DFT results

r2SCAN+rVV10 predicts that chalcopyrite MgGeSb2 has a conventional cell volume of 496.6 Å³, a number of atoms in the cell of 16 and a volume per atom of 31.04 Å³. r2SCAN gives Ca1 Ge1 Pd1 Zn1 [No. 160] a conventional cell volume (hexagonal axes, 12 atoms) of 247.5 Å³ and a volume per atom of 20.62 Å³. LDA gives Mo1 Nb1 W2 [No. 216] a conventional cell volume (Z = 4) of 251.9 Å³. PBE predicts that Cu [Fm-3m] has a conventional cell volume (4 atoms) of 48.01 Å³ and a volume per atom of 12.00 Å³. r2SCAN gives Au1 Cu2 Mg1 [No. 123] a conventional cell volume of 57.49 Å³, a number of atoms in the cell of 4 and a volume per atom of 14.37 Å³. r2SCAN predicts that Hf1 N1 Ta1 [No. 156] has a conventional cell volume of 42.78 Å³ and a number of formula units Z of 1. Tersoff (force field) predicts that SiGe [P-6m2] has a conventional cell volume (8 atoms) of 170.2 Å³. r2SCAN+rVV10 gives C19H12BrN [No. 2] a conventional cell volume of 653.4 Å³ and a number of formula units Z of 2. HSE06 predicts that Ba3Hf3As5P [Cm] has a conventional cell volume (24 atoms) of 629.1 Å³. r2SCAN predicts that ordered MgSe0.25Te0.75 [No. 160] has a conventional cell volume (hexagonal axes) of 761.5 Å³, a number of atoms in the cell of 24 and a volume per atom of 31.73 Å³. MACE-MPA-0 (machine-learned potential) predicts that Al9 Ni1 [No. 187] has a conventional cell volume of 156.9 Å³ and a number of atoms in the cell of 10. PBE predicts that Ge1 Pt1 Tb1 [No. 62] has a conventional cell volume of 237.8 Å³ and a number of formula units Z of 4. r2SCAN+D3(BJ) predicts that Mo1 Nb2 Se8 W1 [No. 25] has a conventional cell volume of 254.8 Å³ and a number of formula units Z of 1. r2SCAN gives ordered SrSe0.5Te0.5 [No. 166] a conventional cell volume (hexagonal axes, 12 atoms) of 409.9 Å³. r2SCAN+rVV10 gives Bi2 O6 Pb1 Tl2 [No. 147] a conventional cell volume (Z = 1) of 218.9 Å³ and a volume per atom of 19.90 Å³. r2SCAN predicts that Ca2N2Se [C2/c] (remark: doubtful: two programs disagree under PBEsol) has a conventional cell volume (Z = 4) of 374.6 Å³.